Simulation summary

* P63/mmc Ti(0001) on Fm-3m NiO(100): r²SCAN+rVV10 shortest interatomic distance across the interface 1.96 Å
* Ca2Pt2In3Ga (space group Cm): DFT (r2SCAN) density of states at the Fermi energy 0.39 per eV per atom
* TiNbSnC (space group P6₃mc): DFT (r2SCAN) average imaginary part of the interband relative permittivity (800–2500 nm) 33
* BaS3 (space group P-421m): r²SCAN+rVV10 and r²SCAN (remark: signs depend on the cell's orientation) piezoelectric stress coefficient e14 -0.24 C m⁻², piezoelectric stress coefficient e36 -0.37 C m⁻²
* Ga₂O₃(011̄2) [R3̄c]/Al₂O₃(011̄2) [R3̄c] junction, coincidence cell 2: r²SCAN+rVV10 with dielectric-dependent hybrid r²SCAN band edges (remark: this method missed its lab check) Ev(film) - Ev(substrate) 0.81 eV, Ec(film) - Ec(substrate) -3.60 eV [observed: the interface of Ga2O3 with Al2O3: valence band offset = 0.7 eV (Ga2O3's edge is the higher, film, Al2O3 by plasma-enhanced ALD), conduction band offset = 1.65 eV (Al2O3's edge is the higher, film on (-201) Ga2O3, XPS)]
* Ba₂LaGaSe₅ (space group P1̄): r²SCAN+rVV10 bulk modulus B0 36 GPa
* Y4RuPd3 (space group P4/mmm): DFT (r2SCAN) rigidity modulus 39.4 GPa, E-modulus 105 GPa, Poisson ratio (ν) 0.33, crystal density 7.71 g/cm³, incompressibility K 102 GPa, AU 0.17
* PbO2 (space group P21/m): r²SCAN+rVV10 C44 7.6 GPa, C55 9.0 GPa, C66 11.9 GPa, C15 1.6 GPa, C25 0.6 GPa, C35 -3.5 GPa
* BaCa2Y6O12 (space group P-6), holes: r²SCAN + spin-orbit coupling (remark: The holes are so heavy that they may hop rather than move in bands, which the calculation assumes) Seebeck coefficient α for a doping density of 1e+18/cm³ at 300 K 755 uV/K, Seebeck coefficient α for a doping density of 1e+19/cm³ at 300 K 557 uV/K, Seebeck coefficient α for a doping density of 1e+20/cm³ at 300 K 360 uV/K, Seebeck coefficient α for a doping density of 1e+21/cm³ at 300 K 170 uV/K
* BaAgAuZn (space group R3m): DFT (r2SCAN) interband contribution to ε2 at 0.5 eV 55, interband contribution to ε2 at 0.75 eV 47, interband contribution to ε2 at 1 eV 29, interband contribution to ε2 at 1.25 eV 17, interband contribution to ε2 at 1.5 eV 17, interband contribution to ε2 at 2 eV 9.0
* NbFeCo (space group Imma): DFT (r2SCAN) C11 250 GPa, C12 103 GPa, C13 139 GPa, C22 323 GPa, C23 145 GPa, C33 308 GPa
* BaNa₆Sb (space group R3̄m): LAK density of electronic states g(E) within roughly 0.2 eV on either side of the Fermi level 0.457 states/eV per atom